First-principles data

crystal	symmetry	functional	formation energy [eV/atom]
monoclinic Li4MoO5	C2/c, #15	r2SCAN+U	-2.3
tetragonal Sr2Ag4ZnGe3	P-4m2, #115	HSE06 hybrid DFT	-0.2
In3GaSb2As2	Cm	SevenNet-l3i5 (machine-learned potential)	-0.2
rhombohedral MgNiF6	R-3, #148	r2SCAN+U	-2.4
orthorhombic La3CuZn3	Imm2, #44	r2SCAN meta-GGA	-0.3
cubic Hf2RuRh	Fm-3m, #225	r2SCAN meta-GGA	-0.9
Cd2Hg2SeTe3	P3m1	HSE06 hybrid DFT	-0.4
rhombohedral ordered K0.75Na0.25TlBr2	R-3m, #166	r2SCAN+rVV10	-1.4
In3Sn	P63/mmc	MACE-MPA-0 (machine-learned potential)	0.0
hexagonal Cs3NbCl8	P63mc, #186	r2SCAN+rVV10	-2.0
orthorhombic AgCu2PS4	Pmn21, #31	HSE06 hybrid DFT	-0.4
monoclinic TiTa2Nb2	C2/m, #12	r2SCAN meta-GGA	0.0
TiFe4Sn	F-43m	r2SCAN meta-GGA	-0.1
BaMg2O3	Immm	r2SCAN meta-GGA	-2.9
monoclinic Tl3Y2USe6	C2/m, #12	r2SCAN+rVV10	-1.5
monoclinic AgMg4In4SnTe12	C2, #5	r2SCAN+rVV10	-0.5